First-principles data

With r2SCAN, we obtain for Na2LiMnAs2 [#72] a field gradient Vzz (As) of -4.09 ×10²¹ V/m², a field gradient's asymmetry (As) of 0.66, a quadrupole coupling size (As) of 30.8 MHz and a highest NQR line (As) of 16.5 MHz. Calculations on Zn2CoCl6 [#15] with r2SCAN+U+rVV10 yield a field gradient Vzz (Zn) of 2.20 ×10²¹ V/m², a field gradient's asymmetry (Zn) of 0.26, a quadrupole coupling size (Zn) of 6.48 MHz, a highest NQR line (Zn) of 1.92 MHz, a field gradient Vzz (Co) of 3.57 ×10²¹ V/m² and a field gradient's asymmetry (Co) of 0.30. Calculations on LiHCO3 [#2] with r2SCAN+rVV10 yield a field gradient Vzz (Li) of -0.052 ×10²¹ V/m², a field gradient's asymmetry (Li) of 0.79, a quadrupole coupling size (Li) of 0.050 MHz, a highest NQR line (Li) of 0.027 MHz, a field gradient Vzz (H) of 2.05 ×10²¹ V/m² and a field gradient's asymmetry (H) of 0.22. With r2SCAN, we obtain for Sr2Mg3Au6 [#167] a field gradient Vzz (Sr) of 2.70 ×10²¹ V/m², a field gradient's asymmetry (Sr) of 0.00, a quadrupole coupling size (Sr) of 19.9 MHz, a highest NQR line (Sr) of 3.31 MHz, a field gradient Vzz (Mg) of 1.55 ×10²¹ V/m² and a field gradient's asymmetry (Mg) of 0.83. Calculations on AgScHfS4 [Imma] with r2SCAN yield a field gradient Vzz (Ag) of 0.86 ×10²¹ V/m², a field gradient's asymmetry (Ag) of 0.85, a field gradient Vzz (Sc) of 1.07 ×10²¹ V/m², a field gradient's asymmetry (Sc) of 0.79, a quadrupole coupling size (Sc) of 5.70 MHz and a highest NQR line (Sc) of 1.14 MHz. With r2SCAN, we obtain for La2NiPt4Ga3 [P-4m2] a field gradient Vzz (La) of 3.57 ×10²¹ V/m², a field gradient's asymmetry (La) of 0.68, a quadrupole coupling size (La) of 17.8 MHz, a highest NQR line (La) of 3.62 MHz, a field gradient Vzz (Ni) of -2.87 ×10²¹ V/m² and a field gradient's asymmetry (Ni) of 0.00. With r2SCAN+rVV10, we obtain for Cs2MnTe2 [Ibam] a field gradient Vzz (Cs) of -3.14 ×10²¹ V/m², a field gradient's asymmetry (Cs) of 0.34, a quadrupole coupling size (Cs) of 0.261 MHz, a highest NQR line (Cs) of 0.055 MHz, a field gradient Vzz (Mn) of -1.13 ×10²¹ V/m² and a field gradient's asymmetry (Mn) of 0.68. Calculations on Tl2ThI2Br4 [#12] with r2SCAN+rVV10 yield a field gradient Vzz (Tl) of -4.03 ×10²¹ V/m², a field gradient's asymmetry (Tl) of 0.36, a field gradient Vzz (Th) of 12.8 ×10²¹ V/m², a field gradient's asymmetry (Th) of 0.94, a quadrupole coupling size (Th) of 960 MHz and a highest NQR line (Th) of 257 MHz. Calculations on Sr5Ag2Au [#140] with r2SCAN yield a field gradient Vzz (Ag) of -4.87 ×10²¹ V/m² and a field gradient's asymmetry (Ag) of 0.16. Calculations on BaMg5Cu2 [#71] with r2SCAN yield a field gradient Vzz (Ba) of 6.11 ×10²¹ V/m², a field gradient's asymmetry (Ba) of 0.83, a quadrupole coupling size (Ba) of 34.9 MHz, a highest NQR line (Ba) of 19.3 MHz, a field gradient Vzz (Cu) of -0.87 ×10²¹ V/m² and a field gradient's asymmetry (Cu) of 0.32. Calculations on YMnGaO5 [#55] with r2SCAN+U yield a field gradient Vzz (Ga) of 6.24 ×10²¹ V/m², a field gradient's asymmetry (Ga) of 0.07, a quadrupole coupling size (Ga) of 25.8 MHz and a highest NQR line (Ga) of 12.9 MHz. Calculations on Cs2Ag2SrI6 [C2/m] with r2SCAN+rVV10 yield a field gradient Vzz (Cs) of -1.29 ×10²¹ V/m², a field gradient's asymmetry (Cs) of 0.40, a quadrupole coupling size (Cs) of 0.107 MHz, a highest NQR line (Cs) of 0.023 MHz, a field gradient Vzz (Ag) of 13.3 ×10²¹ V/m² and a field gradient's asymmetry (Ag) of 0.24. With r2SCAN, we obtain for Ru2TaAl [#123] a field gradient Vzz (Ru) of -3.43 ×10²¹ V/m², a field gradient's asymmetry (Ru) of 0.03, a quadrupole coupling size (Ru) of 38.1 MHz, a highest NQR line (Ru) of 11.4 MHz, a field gradient Vzz (Ta) of -5.03 ×10²¹ V/m² and a field gradient's asymmetry (Ta) of 0.00. With r2SCAN, we obtain for V3AuN [#221] a field gradient Vzz (V) of -6.37 ×10²¹ V/m², a field gradient's asymmetry (V) of 0.04, a quadrupole coupling size (V) of 8.01 MHz, a highest NQR line (V) of 1.72 MHz, a field gradient Vzz (N) of 0.10 ×10²¹ V/m² and a field gradient's asymmetry (N) of 0.00. Calculations on Pb5MnS6 [#12] with r2SCAN+rVV10 yield a field gradient Vzz (Mn) of 2.93 ×10²¹ V/m², a field gradient's asymmetry (Mn) of 0.02, a quadrupole coupling size (Mn) of 23.4 MHz and a highest NQR line (Mn) of 7.01 MHz. Calculations on Sr2Pd2In [#15] with r2SCAN yield a field gradient Vzz (Sr) of -5.05 ×10²¹ V/m², a field gradient's asymmetry (Sr) of 0.98, a quadrupole coupling size (Sr) of 37.2 MHz, a highest NQR line (Sr) of 5.69 MHz, a field gradient Vzz (In) of -4.63 ×10²¹ V/m² and a field gradient's asymmetry (In) of 0.09. Calculations on Na5EuTaP4 [#9] with r2SCAN yield a field gradient Vzz (Eu) of -10.4 ×10²¹ V/m², a field gradient's asymmetry (Eu) of 0.23, a quadrupole coupling size (Eu) of 226 MHz, a highest NQR line (Eu) of 67.2 MHz, a field gradient Vzz (Ta) of -7.49 ×10²¹ V/m² and a field gradient's asymmetry (Ta) of 0.28. Calculations on Cs3Li2ScBr8 [#164] with r2SCAN+rVV10 yield a field gradient Vzz (Li) of -0.179 ×10²¹ V/m², a field gradient's asymmetry (Li) of 0.00, a quadrupole coupling size (Li) of 0.173 MHz, a highest NQR line (Li) of 0.086 MHz, a field gradient Vzz (Sc) of -0.50 ×10²¹ V/m² and a field gradient's asymmetry (Sc) of 0.00. With r2SCAN+rVV10, we obtain for Ga2SnSe4 [#66] a field gradient Vzz (Ga) of -2.13 ×10²¹ V/m², a field gradient's asymmetry (Ga) of 0.62, a quadrupole coupling size (Ga) of 8.82 MHz, a highest NQR line (Ga) of 4.68 MHz, a field gradient Vzz (Sn) of 3.19 ×10²¹ V/m² and a field gradient's asymmetry (Sn) of 0.90. With r2SCAN+rVV10, we obtain for AuSbP2F12 [#14] a field gradient Vzz (Sb) of 1.46 ×10²¹ V/m², a field gradient's asymmetry (Sb) of 0.90, a quadrupole coupling size (Sb) of 19.2 MHz, a highest NQR line (Sb) of 5.15 MHz, a field gradient Vzz (P) of -12.7 ×10²¹ V/m² and a field gradient's asymmetry (P) of 0.02. With r2SCAN+rVV10, we obtain for C21H16N2O [#9] a field gradient Vzz (O) of -12.7 ×10²¹ V/m², a field gradient's asymmetry (O) of 0.80, a quadrupole coupling size (O) of 7.87 MHz and a highest NQR line (O) of 2.15 MHz. Calculations on Sc2HfZrO [P4/mmm] with r2SCAN yield a field gradient Vzz (Sc) of 1.95 ×10²¹ V/m², a field gradient's asymmetry (Sc) of 0.92, a quadrupole coupling size (Sc) of 10.4 MHz, a highest NQR line (Sc) of 2.02 MHz, a field gradient Vzz (Hf) of -4.53 ×10²¹ V/m² and a field gradient's asymmetry (Hf) of 0.00. Calculations on Pb(SH)Br [#12] with r2SCAN+rVV10 yield a field gradient Vzz (Pb) of 25.5 ×10²¹ V/m², a field gradient's asymmetry (Pb) of 0.07, a field gradient Vzz (H) of 2.12 ×10²¹ V/m², a field gradient's asymmetry (H) of 0.02, a quadrupole coupling size (H) of 0.147 MHz and a highest NQR line (H) of 0.111 MHz. With r2SCAN, we obtain for CrCmPoO6 [#163] a field gradient Vzz (Cr) of -0.52 ×10²¹ V/m², a field gradient's asymmetry (Cr) of 0.49, a quadrupole coupling size (Cr) of 1.87 MHz, a highest NQR line (Cr) of 0.973 MHz, a field gradient Vzz (Po) of 10.1 ×10²¹ V/m² and a field gradient's asymmetry (Po) of 0.30. Calculations on C8H14CuO12 [#4] with r2SCAN+rVV10 yield a field gradient Vzz (Cu) of -16.7 ×10²¹ V/m², a field gradient's asymmetry (Cu) of 0.30, a quadrupole coupling size (Cu) of 89.1 MHz and a highest NQR line (Cu) of 45.2 MHz. Calculations on Ba2Cu2NiF12 [#2] with r2SCAN+U yield a field gradient Vzz (Ba) of 4.84 ×10²¹ V/m², a field gradient's asymmetry (Ba) of 0.10, a quadrupole coupling size (Ba) of 27.6 MHz, a highest NQR line (Ba) of 13.8 MHz, a field gradient Vzz (Cu) of -4.19 ×10²¹ V/m² and a field gradient's asymmetry (Cu) of 0.10. With r2SCAN+U, we obtain for Sr3Mn2NbO9 [#164] a field gradient Vzz (Mn) of -3.13 ×10²¹ V/m², a field gradient's asymmetry (Mn) of 0.02, a quadrupole coupling size (Mn) of 25.0 MHz, a highest NQR line (Mn) of 7.50 MHz, a field gradient Vzz (Nb) of -4.87 ×10²¹ V/m² and a field gradient's asymmetry (Nb) of 0.17. With r2SCAN, we obtain for RhRuO4 [#65] a field gradient Vzz (Rh) of -2.34 ×10²¹ V/m², a field gradient's asymmetry (Rh) of 0.25, a field gradient Vzz (Ru) of -15.7 ×10²¹ V/m², a field gradient's asymmetry (Ru) of 0.67, a quadrupole coupling size (Ru) of 174 MHz and a highest NQR line (Ru) of 48.7 MHz. Calculations on CsPaV2O8 [#164] with r2SCAN yield a field gradient Vzz (Cs) of -1.13 ×10²¹ V/m², a field gradient's asymmetry (Cs) of 0.00, a quadrupole coupling size (Cs) of 0.094 MHz, a highest NQR line (Cs) of 0.020 MHz, a field gradient Vzz (Pa) of -17.6 ×10²¹ V/m² and a field gradient's asymmetry (Pa) of 0.00. With r2SCAN, we obtain for LaZn2Al2 [#129] a field gradient Vzz (La) of 5.41 ×10²¹ V/m², a field gradient's asymmetry (La) of 0.00, a quadrupole coupling size (La) of 26.9 MHz and a highest NQR line (La) of 5.77 MHz. With r2SCAN+U, we obtain for NaCeCu2Cl8 [#2] a field gradient Vzz (Na) of -0.50 ×10²¹ V/m², a field gradient's asymmetry (Na) of 0.63, a quadrupole coupling size (Na) of 1.26 MHz, a highest NQR line (Na) of 0.671 MHz, a field gradient Vzz (Cu) of -9.65 ×10²¹ V/m² and a field gradient's asymmetry (Cu) of 0.29. Calculations on La2Rh3 [#64] with r2SCAN yield a field gradient Vzz (La) of -5.66 ×10²¹ V/m², a field gradient's asymmetry (La) of 0.81, a quadrupole coupling size (La) of 28.2 MHz and a highest NQR line (La) of 5.62 MHz.